When Ba₄SbTe₂I in P2/m is calculated with r²SCAN+rVV10, the cell volume V is 350.4 Å³ and the number of atoms in the cell is 8. When CsFeF3 in C2/c is calculated with r²SCAN+U, the cell volume is 980.4 Å³ and the number of atoms in the cell is 60.